NaCaVO4 (sodium calcium vanadium oxide) [Cmcm, No. 63]
functional: HSE06
calculated Eg (direct): 5.38 eV
calculated band-gap energy (incl. SOC): 5.38 eV

YInGe2O7 [C2, No. 5]
functional: DD-RSH-CAM+SOC
calculated band-gap energy: 6.65 eV

Hf2Nb3N4 (hafnium niobium nitride) [P-3m1, No. 164]
functional: PBEsol+DMFT
largest persistent d-electron local moment in the paramagnet: 0.108 μ_B
instantaneous d-shell moment (maximum over sites): 1.688 μ_B
quasiparticle mass enhancement 1/Z: 1.102

RbLiHfO3 (rubidium lithium hafnium oxide) [Cmcm, No. 63]
functional: r²SCAN + SOC
spin splitting of the valence band: 0.00 meV
valence-band spin-splitting constant: 0.00 eV Å
conduction band spin-splitting energy: 0.00 meV
spin-splitting strength α in the conduction band: 0.00 eV Å

MgIn [Cm]
functional: r²SCAN
unscreened Drude plasma energy: 7.39 eV
minimum unscreened plasma energy over polarizations: 6.33 eV
lowest plasmon energy: 11.33 eV
plasmonic FOM (−Re ε/Im ε) at 633 nm: 2.2
solar absorptivity of the opaque material: 12 %
visible light transmittance of a 10 nm film: 16 %

SrAuCuGe2 (strontium gold copper germanide) [I-4m2, No. 119]
functional: LDA
E_f: -0.48 eV per atom

PbCuF5 [P-1]
functional: r²SCAN+U
E_f: -2.04 eV per atom

Mg2InVN4 (magnesium indium vanadium nitride) [Pmn2_1, No. 31], holes in the valence band
functional: HSE06 + SOC
Seebeck coefficient α for a doping density of 1e+18/cm³ at 900 K: 802 uV/K
Seebeck coefficient α for a doping density of 1e+19/cm³ at 900 K: 603 uV/K
Seebeck coefficient α for a doping density of 1e+20/cm³ at 900 K: 406 uV/K
Seebeck coefficient α for a doping density of 1e+21/cm³ at 900 K: 216 uV/K

K2Sn2S5 (potassium tin sulfide) [C2/c, No. 15]
functional: r²SCAN+rVV10
mean Bader charge on potassium atoms: 0.83 e
mean Bader charge on tin atoms: 1.61 e
mean Bader charge on sulfur atoms: -0.98 e

Sc5Ni3 [P63/mcm]
functional: r²SCAN
number of electrons outside the atoms per formula unit: 0.28

Y2ZnSe4 (yttrium zinc selenide) [P6_3mc, No. 186]
functional: HSE06
calculated Eg (direct): 1.78 eV
calculated band-gap energy (incl. SOC): 1.63 eV

AgTi4(PO4)6 [P-1, No. 2]
functional: r²SCAN
main component Vzz of the EFG tensor at Ag: -15.0 ×10²¹ V/m²
ηQ(Ag): 0.68

rock-salt CsF [Fm-3m, No. 225]
functional: PET-OMAD-S (machine-learned potential)
G_VRH: 11.07 GPa
modulus of elasticity (Hill average): 29.07 GPa
single-crystal elastic constant C11: 47.88 GPa
single-crystal elastic constant C12: 14.83 GPa
single-crystal elastic constant C44: 8.42 GPa
isotropic Poisson ratio (VRH): 0.313
measured: shear modulus = 9.61 GPa (NaCl structure, polycrystal, 298 K, Voigt-Reuss-Hill average of single-crystal constants, from single-crystal elastic constants), Young's modulus = 25.41 GPa (NaCl structure, polycrystal, 298 K, Voigt-Reuss-Hill average of single-crystal constants, from single-crystal elastic constants), C11 = 44.06 GPa (NaCl structure), C12 = 13.8 GPa (NaCl structure), C44 = 7.75 GPa (300 K), Poisson's ratio = 0.323 (NaCl structure, polycrystal, 298 K, Voigt-Reuss-Hill average of single-crystal constants, from single-crystal elastic constants)

amorphous Ge–Te–S (34 at.% Ge, 30 at.% Te and 36 at.% S)
functional: r²SCAN+rVV10
remark: a learned potential made the glass
harmonic vibrational heat capacity per unit mass at 100 K: 0.212 J g⁻¹ K⁻¹
harmonic vibrational heat capacity per unit mass at 150 K: 0.259 J g⁻¹ K⁻¹
harmonic vibrational heat capacity per unit mass at 200 K: 0.285 J g⁻¹ K⁻¹
harmonic vibrational heat capacity per unit mass at 250 K: 0.300 J g⁻¹ K⁻¹
harmonic vibrational heat capacity per unit mass at 300 K: 0.309 J g⁻¹ K⁻¹
harmonic vibrational heat capacity per unit mass at 400 K: 0.320 J g⁻¹ K⁻¹

Li3GaTe4 (lithium gallium telluride) [I-42m, No. 121]
functional: PBEsol
lowest zone-centre optic mode frequency (negative when imaginary): 14.96 cm-1

CdZn3Se4 (cadmium zinc selenide) [Amm2, No. 38]
functional: r²SCAN
temperature coefficient of the conduction band edge at 300 K (fixed lattice): -0.14 meV/K
CBM ZPR (fixed lattice): -23 meV
conduction band edge shift at 300 K (fixed lattice): -56 meV

Ti-V-Zn compound TiVZn4 [F-43m, No. 216]
functional: r²SCAN
density: 6.91 g/cm³
energy relative to competing phases: 18 meV atom⁻¹
cohesion energy: 2.73 eV per atom
DOS at the Fermi level: 0.39 per eV per atom

Zr3VSe8 (zirconium vanadium selenide) [C2/m, No. 12]
functional: r²SCAN+rVV10
E_f: -1.33 eV per atom

NaInS2 (sodium indium sulfide) [R-3m, No. 166], holes in the valence band
functional: HSE06 + SOC
(S²σ/τ)_max at T = 300 K: 43 ×10¹⁰ W/(m K² s)
(S²σ/τ)_max at T = 600 K: 84 ×10¹⁰ W/(m K² s)
(S²σ/τ)_max at T = 900 K: 110 ×10¹⁰ W/(m K² s)

V-Cu compound VCu2 [P6/mmm, No. 191], (10-10) facet, slab thickness = 10.7 Å
functional: WC
density of states N(E) averaged over approximately EF ± 0.2 eV: 0.972 states/eV per atom

Fe6InSi [R-3m], on the lattice of Fe6AlSi
functional: r²SCAN
average distance from each atom to its closest neighbor: 2.348 Å
mean distance between the indium site and the 14 closest atoms: 2.675 Å

Hf3ZrRu2 [P4/mmm]
functional: r²SCAN
mean Bader charge on hafnium atoms: 1.06 e
mean Bader charge on zirconium atoms: 0.27 e
mean Bader charge on ruthenium atoms: -1.68 e

BaSrLaBiO6 [P-1, No. 2]
functional: r²SCAN+rVV10
bulk modulus K: 120 GPa

Pd3AuS4 (palladium gold sulfide) [Pmmm, No. 47]
functional: r²SCAN
bulk modulus K: 103 GPa